First-principles data

We ran r2SCAN+rVV10 on P2S7 (P21/c, monoclinic) and found that its P root mean square displacement (1D RMSD) at 298 K is 0.150 Å and its S root mean square displacement (1D RMSD) at 298 K is 0.174 Å. When NiNaF3 (Pnma, orthorhombic) is calculated with r2SCAN+U, the Na root mean square displacement (1D RMSD) at 298 K is 0.119 Å, the Ni root mean square displacement (1D RMSD) at 298 K is 0.075 Å and the F root mean square displacement (1D RMSD) at 298 K is 0.105 Å. We ran r2SCAN+rVV10 on C8H14O12Sr2 (P21/c, monoclinic) and found that its Sr root mean square displacement (1D RMSD) at 298 K is 0.102 Å, its H root mean square displacement (1D RMSD) at 298 K is 0.187 Å, its C root mean square displacement (1D RMSD) at 298 K is 0.107 Å and its O root mean square displacement (1D RMSD) at 298 K is 0.140 Å. We ran r2SCAN on SrGaGeH (P3m1) and found that its Sr root mean square displacement (1D RMSD) at 298 K is 0.100 Å, its Ga root mean square displacement (1D RMSD) at 298 K is 0.092 Å, its Ge root mean square displacement (1D RMSD) at 298 K is 0.093 Å and its H root mean square displacement (1D RMSD) at 298 K is 0.153 Å. When BaSrS2 (R-3m) is calculated with r2SCAN+rVV10, the Ba root mean square displacement (1D RMSD) at 298 K is 0.095 Å, the Sr root mean square displacement (1D RMSD) at 298 K is 0.095 Å and the S root mean square displacement (1D RMSD) at 298 K is 0.098 Å. We ran r2SCAN on cubic MgRbF3 and found that its Rb root mean square displacement (1D RMSD) at 298 K is 0.091 Å, its Mg root mean square displacement (1D RMSD) at 298 K is 0.076 Å and its F root mean square displacement (1D RMSD) at 298 K is 0.094 Å. We ran r2SCAN+rVV10 on InHgAsSe (R3m, rhombohedral) and found that its Hg root mean square displacement (1D RMSD) at 298 K is 0.195 Å, its In root mean square displacement (1D RMSD) at 298 K is 0.130 Å, its As root mean square displacement (1D RMSD) at 298 K is 0.123 Å and its Se root mean square displacement (1D RMSD) at 298 K is 0.142 Å. We ran r2SCAN+rVV10 on Nb2Cs5S4Cl9 (Immm, orthorhombic) and found that its Cs root mean square displacement (1D RMSD) at 298 K is 0.158 Å, its Nb root mean square displacement (1D RMSD) at 298 K is 0.118 Å, its S root mean square displacement (1D RMSD) at 298 K is 0.143 Å and its Cl root mean square displacement (1D RMSD) at 298 K is 0.150 Å. When Gd2Ba2Si4O13 (C2/c, monoclinic) is calculated with r2SCAN, the Ba root mean square displacement (1D RMSD) at 298 K is 0.087 Å, the Gd root mean square displacement (1D RMSD) at 298 K is 0.070 Å, the Si root mean square displacement (1D RMSD) at 298 K is 0.068 Å and the O root mean square displacement (1D RMSD) at 298 K is 0.089 Å. When LaAl3B4O12 (R32, rhombohedral) is calculated with r2SCAN, the La root mean square displacement (1D RMSD) at 298 K is 0.072 Å, the Al root mean square displacement (1D RMSD) at 298 K is 0.060 Å, the B root mean square displacement (1D RMSD) at 298 K is 0.064 Å and the O root mean square displacement (1D RMSD) at 298 K is 0.073 Å.